Simulation summary

Compound & Symmetry & Case & Theory & Remark & Result & measured \\
\hline
Hg2UF6 & P-31m & - & r2SCAN+rVV10 & - & mean Bader charge (Hg) 0.46 e; mean Bader charge (U) 3.13 e; mean Bader charge (F) -0.67 e & - \\
antifluorite Mg2Ge & Fm-3m & +1% biaxial strain in the (111) plane & optB88-vdW & - & calculated smallest direct gap 0.955 eV & unstrained Mg2Ge (fluorite, Fm-3m): smallest direct gap 1.6 eV (Γ15 to Γ1 transition, from optical spectra) \\
tetragonal Ga$_4$GeSb$_2$Te & I$\bar{4}$2m, no. 121 & mobile holes (h⁺) & HSE06 + SOC & - & highest power factor over relaxation time (with a coefficient of at least 100 microvolt per K, 300 K) 4.4 ×10¹⁰ W/(m K² s); highest power factor over relaxation time (with a coefficient of at least 100 microvolt per K, 600 K) 15 ×10¹⁰ W/(m K² s); highest power factor over relaxation time (with a coefficient of at least 100 microvolt per K, 900 K) 35 ×10¹⁰ W/(m K² s) & - \\
orthorhombic Na$_3$EuC$_3$O$_9$ & Ama2, no. 40 & - & r2SCAN and HSE06 & signs depend on the cell's orientation & piezoelectric stress coefficient (e15) -0.10 C/m²; piezoelectric stress coefficient (e24) -0.20 C/m²; piezoelectric stress coefficient (e31) -0.19 C/m²; piezoelectric stress coefficient (e32) -0.28 C/m²; piezoelectric stress coefficient (e33) 0.05 C/m² & - \\
orthorhombic V$_2$Ni$_3$Pd intermetallic & Pmm2, no. 25 & - & r2SCAN & - & shear modulus 71.9 GPa; Young's modulus 194 GPa; Poisson ratio 0.35; density 8.92 g/cm³; hydrostatic bulk modulus 208 GPa & - \\
tetragonal MgPt$_2$In intermetallic & I4/mmm, no. 139 & - & PET-OMat-S (machine-learned potential) & - & lowest optical phonon at the zone centre (negative if imaginary) 72.83 cm⁻¹ & - \\
hexagonal RuZn$_{15}$ intermetallic & P$\bar{6}$m2, no. 187 & - & r2SCAN & - & states at the Fermi level 0.28 per eV per atom & - \\
orthorhombic yttrium chromium oxide Y$_2$CrO$_5$ & Pnma, no. 62 & - & r2SCAN+U & - & energy above hull 17 meV/atom; density 4.91 g/cm³ & - \\
rhombohedral rubidium uranium zirconium sulfide Rb$_3$U$_3$ZrS$_8$ & R$\bar{3}$m, no. 166 & - & r2SCAN+rVV10 & - & nearest neighbours (Zr–S) 2.63 Å; nearest neighbours (U–S) 2.79 Å; nearest neighbours (Rb–S) 3.28 Å & - \\
rhombohedral sodium thallium aluminum fluoride Na$_2$TlAlF$_6$ & R3, no. 146 & - & r2SCAN & - & energy above hull 64 meV/atom; cohesive energy 4.44 eV/atom; density 4.53 g/cm³; formation energy with spin-orbit coupling -3.111 eV/atom & - \\
orthorhombic NbCo$_6$Ga$_5$ intermetallic & Cmmm, no. 65 & - & r2SCAN & - & log moment slope with log volume 2.13; hydrostatic bulk modulus 179 GPa & - \\
monoclinic InCuSeS & Cc, no. 9 & - & r2SCAN + SOC & The undoped crystal's own electrons and holes change the coefficient by 10 μV/K or more up to 10¹⁸ per cm³ at 300 K, up to 10¹⁹ at 600 K and up to 10²⁰ at 900 K, and the second set's often at heavier doping and lower temperature too. Those values, of which some even have their sign reversed, hang on the gap, and on giving electrons and holes the same relaxation time. r2SCAN usually makes a gap too narrow. HSE06 gives these bands a gap of 1.00 eV & undoped Seebeck coefficient (300 K) -318 μV/K; undoped Seebeck coefficient (600 K) -148 μV/K; undoped Seebeck coefficient (900 K) -102 μV/K & - \\
orthorhombic SrCaGa intermetallic & Pnma, no. 62 & - & r2SCAN & - & quadrupole coupling size (Ca) 0.346 MHz; highest NQR line (Ca) 0.070 MHz; field gradient Vzz (Ga) -2.51 ×10²¹ V/m²; field gradient's asymmetry (Ga) 0.12; quadrupole coupling size (Ga) 10.4 MHz; highest NQR line (Ga) 5.19 MHz & - \\
inverse spinel TiFe$_2$O$_4$ & Imma, no. 74 & - & PBE+D3 & D3 may have made this false & bulk modulus 168 GPa & TiFe2O4 (spinel, Fd-3m): bulk modulus 121 GPa \\
trigonal ordered Ba$_{1.5}$Ca$_{0.5}$HfS$_4$ & P$\bar{3}$m1, no. 164 & - & HSE06 & - & mean electron effective mass 0.44 electron masses & - \\
trigonal Nb$_{14}$C$_6$NTe$_7$Se$_7$ & P3, no. 143 & - & r2SCAN+rVV10 & - & energy above competing phases 16 meV/atom; states at Fermi level 0.20 per eV per atom & - \\
trigonal lithium chromium tin fluoride LiCrSnF$_6$ & P312, no. 149 & - & r2SCAN+U & - & electron density of states mass 1.8 m_e; effective density of conduction states at 300 K 6.3e+19 per cm³; distance to the next conduction band of its spin 0.54 eV; distance to the conduction bottom of the other spin 0.93 eV; hole mass 2.1 m_e; hole density of states mass 2.2 m_e & - \\
triclinic (C$_4$H$_4$N$_2$)(C$_2$I$_2$F$_4$) & P$\bar{1}$, no. 2 & - & HSE06 & - & calculated band gap 4.46 eV & - \\
Re2Pt4N & P63/mmc & (0001) surface & r2SCAN & - & surface energy 1.48 J/m² & - \\
diamond-cubic Ge & Fd$\bar{3}$m, no. 227 & nearest-neighbor $\mathrm{As_{Ge}}$–$\mathrm{Bi_{Ge}}$ pair & HSE06 & shallow levels aren't counted & highest stable charge 2 e; lowest stable charge 0 e & - \\
spinel Ni$_2$GeO$_4$ & - & point defect $\mathrm{Sn_{Ni}}$, doped with 6.25% tin & PBEsol+DMFT & - & largest lasting moment of a d shell in the paramagnet 1.886 μB; largest instantaneous moment of a d shell 1.918 μB & - \\
triclinic Cs$_2$PSe$_5$ & P$\bar{1}$, no. 2 & - & r2SCAN+rVV10 shifted to the HSE06 gap & - & refractive index at long wavelengths 2.24; electronic permittivity 5.01; refractive index at 589 nm 2.44; birefringence at long wavelengths 0.265; birefringence at 589 nm 0.342; onset of direct absorption at 1 per μm 2.45 eV & - \\
triclinic Pb$_2$Cu$_7$As$_6$O$_{24}$ & P$\bar{1}$, no. 2 & - & r2SCAN & - & sizes of spin moments (with spin-orbit coupling, Cu) 0.68 μB; net spin moment (with spin-orbit coupling) 1.00 μB per formula unit & - \\
tetragonal Ta$_4$Mn$_5$Al intermetallic & P4/mmm, no. 123 & - & r2SCAN & - & formation energy -0.13 eV per atom & - \\
monoclinic cerium magnesium technetium nitride CeMgTcN$_3$ & P2$_1$/m, no. 11 & - & r2SCAN & - & calculated least direct gap 0.50 eV & - \\
CsBeCrSe3 & Cmcm & - & r2SCAN+rVV10 & - & mean Bader basin volume (Cs) 35.3 Å³; mean Bader basin volume (Be) 2.3 Å³; mean Bader basin volume (Cr) 10.8 Å³; mean Bader basin volume (Se) 32.6 Å³ & - \\
tetragonal MnLuNO & P4/mmm, no. 123 & - & HSE06 & not the ground state & volume 12.4 Å³ per atom & - \\
orthorhombic NaGaSe$_2$O$_6$ & Pnma, no. 62 & - & r2SCAN & has imaginary modes; without LO-TO splitting & highest zone-center phonon frequency 868 cm⁻¹ & - \\
tetragonal copper aluminum telluride CuAlTe$_2$ & I$\bar{4}$2d, no. 122 & - & HSE06+D3 & - & net magnetic moment 0.00 μB per atom & - \\
rhombohedral Al$_2$BaSb$_2$O$_7$ & R32, no. 155 & - & r2SCAN & - & static dielectric constant 8.2 & - \\
trigonal Li$_7$Pb$_2$ intermetallic & P$\bar{3}$m1, no. 164 & - & r2SCAN & - & reflectance (450 nm) 40 %; reflectance (550 nm) 35 %; reflectance (633 nm) 56 %; reflectance (650 nm) 58 % & - \\
cubic calcium lanthanum phosphide CaLa$_3$P$_4$ & Pm$\bar{3}$m, no. 221 & - & r2SCAN+rVV10 & - & electrons per atom (filled shells, La 5d) 2.0; electrons per atom (filled shells, La 4f) 0.2; band centre from the Fermi level (filled shells, La 4f) -0.76 eV; electrons per atom (filled shells, P 3p) 4.1; band centre from the Fermi level (filled shells, P 3p) -1.05 eV & - \\